{"compound": "Cs2NaUBr6", "space_group": "Fm-3m", "method": "r2SCAN+rVV10", "unit cell volume (Z = 4) [Å³]": 1487, "volume per atom [Å³]": 37.18}
{"compound": "Co2CuAl4", "space_group": "R-3m", "method": "PBEsol", "conventional cell volume (hexagonal axes) [Å³]": 271.2, "number of formula units Z": 3}
{"compound": "InSb", "space_group": "Cmcm", "method": "MS-PBEl", "unit cell volume [Å³]": 670.5, "number of atoms in the cell": 24}
{"compound": "ε-Ti2N", "method": "LDA", "cell volume V (Z = 2) [Å³]": 70.78, "volume per atom [Å³]": 11.80}
{"compound": "Zr3Ag2PdAl3", "space_group": "P-62m", "method": "SevenNet-l3i5 (machine-learned potential)", "unit cell volume [Å³]": 167.3, "number of formula units Z": 1}
{"compound": "SnSiO4", "space_group": "I-4", "method": "MACE-MPA-0 (machine-learned potential)", "volume of the unit cell [Å³]": 223.2, "number of formula units Z": 2}
{"compound": "CeB6", "space_group": "Pm-3m", "method": "PBEsol", "cell volume [Å³]": 68.43, "number of formula units Z": 1, "volume per atom [Å³]": 9.775}
{"compound": "CaAlGe", "space_group": "P-6m2", "method": "r2SCAN+rVV10", "unit cell volume (Z = 1) [Å³]": 67.77, "volume per atom [Å³]": 22.59}
{"compound": "Y8Ge3I8", "space_group": "P-1", "method": "r2SCAN+rVV10", "cell volume (Z = 1) [Å³]": 631.8, "volume per atom [Å³]": 33.25}
{"compound": "Co2NiAl3", "space_group": "P4/mmm", "method": "r2SCAN", "conventional cell volume [Å³]": 68.54, "number of formula units Z": 1, "volume per atom [Å³]": 11.42}
{"compound": "Ag2CO3", "space_group": "P21/m", "method": "r2SCAN", "volume of the conventional unit cell (Z = 2) [Å³]": 150.1}
{"compound": "La2Cu2GeSn", "space_group": "P-6m2", "method": "PET-MAD-S 1.6 (machine-learned potential)", "cell volume [Å³]": 141.5, "number of formula units Z": 1, "volume per atom [Å³]": 23.58}
{"compound": "MgIn2O4", "space_group": "Imma", "method": "r2SCAN", "volume of the conventional unit cell [Å³]": 350.8, "number of formula units Z": 4}
{"compound": "PbBiO2F", "space_group": "P-1", "method": "r2SCAN", "unit-cell volume [Å³]": 178.2, "number of formula units Z": 2}
{"compound": "fergusonite YNbO4", "space_group": "C2/c", "method": "HSEsol", "cell volume [Å³]": 285.6, "number of formula units Z": 4}
{"compound": "Na2Zn3(SeO3)4", "space_group": "C2/c", "method": "rev-vdW-DF2", "conventional cell volume (84 atoms) [Å³]": 1202}